Cd₂Na₃O₆Sb in C2/m, no. 12
functional: DFT (r2SCAN)
O 2p PDOS per atom integrated over occupied states: 5.2
occupied O 2p band centre relative to the VBM: -1.98 eV

AgAl₄InTe₈ in C2, no. 5
functional: r2SCAN+rVV10
Ag 4d PDOS per atom integrated over occupied states: 9.9
occupied Ag 4d band centre relative to the VBM: -3.45 eV
In 5s PDOS per atom integrated over occupied states: 1.1
occupied In 5s band centre relative to the VBM: -6.26 eV
In 5p PDOS per atom integrated over occupied states: 1.7
Al 3p PDOS per atom integrated over occupied states: 1.8

C₁₄H₁₀ClN₃Pt in C2/c, no. 15
functional: r2SCAN+rVV10
Pt 5d PDOS per atom integrated over occupied states: 8.4
occupied Pt 5d band centre relative to the VBM: -2.11 eV
C 2p PDOS per atom integrated over occupied states: 2.7
occupied C 2p band centre relative to the VBM: -5.46 eV
N 2p PDOS per atom integrated over occupied states: 3.4
occupied N 2p band centre relative to the VBM: -5.83 eV

Na₂Ni(CN)₄·3H₂O in P1̄, no. 2
functional: r2SCAN+rVV10
N 2p PDOS per atom integrated over occupied states: 3.7
occupied N 2p band centre relative to the VBM: -3.40 eV
H 1s PDOS per atom integrated over occupied states: 0.4
occupied H 1s band centre relative to the VBM: -7.63 eV

Cr₃Mn₃O₁₆Sb₂ in Cm, no. 8
functional: r2SCAN+U
Mn 3d PDOS per atom integrated over occupied states: 4.8
occupied Mn 3d band centre relative to the VBM: -4.66 eV
Cr 3d PDOS per atom integrated over occupied states: 4.0
occupied Cr 3d band centre relative to the VBM: -2.62 eV
Sb 5s PDOS per atom integrated over occupied states: 0.7
occupied Sb 5s band centre relative to the VBM: -8.91 eV

MgMn₆Nb₄O₁₈ in P3, no. 143
functional: r2SCAN+U
Mn 3d PDOS per atom integrated over occupied states: 5.1
occupied Mn 3d band centre relative to the VBM: -3.08 eV
Nb 4d PDOS per atom integrated over occupied states: 2.5
occupied Nb 4d band centre relative to the VBM: -5.03 eV
O 2p PDOS per atom integrated over occupied states: 5.0
occupied O 2p band centre relative to the VBM: -3.89 eV

C₈H₇IO₂Ru in P1̄, no. 2
functional: r2SCAN+rVV10
Ru 4d PDOS per atom integrated over occupied states: 6.9
occupied Ru 4d band centre relative to the VBM: -2.74 eV
H 1s PDOS per atom integrated over occupied states: 0.6
occupied H 1s band centre relative to the VBM: -5.98 eV
C 2p PDOS per atom integrated over occupied states: 2.7
occupied C 2p band centre relative to the VBM: -5.39 eV

BaGeI₆O₁₈ in R3, no. 146
functional: DFT (r2SCAN)
I 5p PDOS per atom integrated over occupied states: 2.2
occupied I 5p band centre relative to the VBM: -5.07 eV
O 2p PDOS per atom integrated over occupied states: 4.9
occupied O 2p band centre relative to the VBM: -2.35 eV